| Crystal | Symmetry | Method | Result |
|---|---|---|---|
| tetragonal MoNi3Zn2 | No. 123 | r²SCAN | Bader volume averaged over Mo sites 13.7 Å^3; Bader volume averaged over Ni sites 12.0 Å^3; Bader volume averaged over Zn sites 11.2 Å^3 |
| tetragonal RbAgC2 | No. 123 | r²SCAN | Bader volume averaged over Rb sites 30.2 Å^3; Bader volume averaged over Ag sites 37.3 Å^3; Bader volume averaged over C sites 18.3 Å^3 |
| monoclinic Mn4P3 | No. 12 | r²SCAN | Bader volume averaged over Mn sites 10.5 Å^3; Bader volume averaged over P sites 17.7 Å^3 |
| tetragonal In4Ga5Sn | No. 129 | r²SCAN | Bader volume averaged over In sites 25.2 Å^3; Bader volume averaged over Ga sites 20.1 Å^3; Bader volume averaged over Sn sites 29.2 Å^3 |
| orthorhombic LaNiOs | No. 74 | r²SCAN | Bader volume averaged over La sites 19.1 Å^3; Bader volume averaged over Ni sites 14.3 Å^3; Bader volume averaged over Os sites 20.2 Å^3 |
| orthorhombic SrCaCu | No. 63 | r²SCAN | Bader volume averaged over Sr sites 39.3 Å^3; Bader volume averaged over Ca sites 29.1 Å^3; Bader volume averaged over Cu sites 33.3 Å^3 |
| rhombohedral Pd12Cu6Au | No. 148 | r²SCAN | Bader volume averaged over Pd sites 15.2 Å^3; Bader volume averaged over Cu sites 11.4 Å^3; Bader volume averaged over Au sites 16.6 Å^3 |
| tetragonal Rh2CuZn | No. 123 | r²SCAN | Bader volume averaged over Rh sites 15.7 Å^3; Bader volume averaged over Cu sites 10.6 Å^3; Bader volume averaged over Zn sites 10.2 Å^3 |
| monoclinic MgV2O6 | No. 12 | r²SCAN | Bader volume averaged over Mg sites 5.0 Å^3; Bader volume averaged over V sites 7.2 Å^3; Bader volume averaged over O sites 15.8 Å^3 |
| monoclinic Zn2PaBr8 | No. 12 | r2SCAN+rVV10 | Bader volume averaged over Zn sites 13.4 Å^3; Bader volume averaged over Pa sites 20.8 Å^3; Bader volume averaged over Br sites 39.2 Å^3 |
| LaSi | Cmcm | r²SCAN | Bader volume averaged over La sites 25.2 Å^3; Bader volume averaged over Si sites 26.4 Å^3 |
| Y6ZnSi2 | Immm | r²SCAN | Bader volume averaged over Y sites 22.2 Å^3; Bader volume averaged over Zn sites 38.6 Å^3; Bader volume averaged over Si sites 30.8 Å^3 |
| monoclinic US2Cl2 | No. 12 | r2SCAN+rVV10 | Bader volume averaged over U sites 18.4 Å^3; Bader volume averaged over S sites 27.5 Å^3; Bader volume averaged over Cl sites 29.2 Å^3 |
| tetragonal CaFeRuSi2 | No. 119 | r²SCAN | Bader volume averaged over Ca sites 12.6 Å^3; Bader volume averaged over Fe sites 13.4 Å^3; Bader volume averaged over Ru sites 20.3 Å^3; Bader volume averaged over Si sites 17.5 Å^3 |
| PbLaBr5 | P21/m | r2SCAN+rVV10 | Bader volume averaged over Pb sites 25.1 Å^3; Bader volume averaged over La sites 21.4 Å^3; Bader volume averaged over Br sites 36.8 Å^3 |
| tetragonal Ta2Be | No. 140 | r²SCAN | Bader volume averaged over Ta sites 17.5 Å^3; Bader volume averaged over Be sites 9.2 Å^3 |
| VMoCr14 | Cmmm | r²SCAN | Bader volume averaged over V sites 11.4 Å^3; Bader volume averaged over Mo sites 17.3 Å^3; Bader volume averaged over Cr sites 13.0 Å^3 |
| tetragonal Ti2Pt2Au | No. 127 | r²SCAN | Bader volume averaged over Ti sites 9.4 Å^3; Bader volume averaged over Pt sites 20.8 Å^3; Bader volume averaged over Au sites 21.2 Å^3 |
| monoclinic AgCu3Se2 | No. 12 | r²SCAN | Bader volume averaged over Ag sites 19.0 Å^3; Bader volume averaged over Cu sites 12.4 Å^3; Bader volume averaged over Se sites 23.7 Å^3 |
| TlSrUBr6 | P-31c | r2SCAN+U | Bader volume averaged over Tl sites 35.1 Å^3; Bader volume averaged over Sr sites 19.9 Å^3; Bader volume averaged over U sites 23.0 Å^3; Bader volume averaged over Br sites 45.1 Å^3 |
| monoclinic LaY2Co2 | No. 15 | r²SCAN | Bader volume averaged over La sites 27.2 Å^3; Bader volume averaged over Y sites 19.6 Å^3; Bader volume averaged over Co sites 26.3 Å^3 |
| rhombohedral Ba2Au6InSi | No. 166 | r²SCAN | Bader volume averaged over Ba sites 28.4 Å^3; Bader volume averaged over Au sites 27.0 Å^3; Bader volume averaged over In sites 20.6 Å^3; Bader volume averaged over Si sites 10.6 Å^3 |
| tetragonal ZnNi2F6 | No. 136 | r2SCAN+U | Bader volume averaged over Zn sites 8.5 Å^3; Bader volume averaged over Ni sites 8.8 Å^3; Bader volume averaged over F sites 12.6 Å^3 |
| rhombohedral SrPtZnAl | No. 160 | r²SCAN | Bader volume averaged over Sr sites 21.4 Å^3; Bader volume averaged over Pt sites 36.7 Å^3; Bader volume averaged over Zn sites 22.0 Å^3; Bader volume averaged over Al sites 11.1 Å^3 |